First-principles data

Crystal  Space group  Functional  Result
orthorhombic CrB(111) covered by hexagonal Y₅Si₃(0001)  -  r2SCAN+rVV10  work of separation W_sep 3.15 J m-2; minimum distance across the interface d_min 2.03 Å; ΔΦ (Y₅Si₃ relative to CrB) -1.63 eV
C₆H₁₄Cl₆N₂Pt  R-3m  r2SCAN+rVV10  E_coh (SOC) 3.89 eV atom⁻¹
NiNbZrP  P2₁/m  r²SCAN  volume-specific absorption cross-section σ_abs/V of a small sphere in H₂O (400–700 nm) 12 μm²/μm³; volume-specific absorption cross-section σ_abs/V of a small sphere in H₂O (700–1350 nm) 5.5 μm²/μm³
ZnSrPBr  R-3m  r2SCAN+rVV10 shifted to the HSE06 gap  calculated optical absorption onset relative to Eg 0.79 eV; photon energy hν at the 10 per micron onset of direct absorption 3.12 eV; direct optical absorption coefficient α at λ = 589 nm 0.037 per μm; ideal solar cell efficiency for a 0.5 μm thick absorber with direct absorption only 8.2 %